Computed values

r²SCAN predicts that Y6AgGe2 (space group P-62m, #189) has a unit-cell volume of 238.3 Å³ and a number of formula units Z of 1.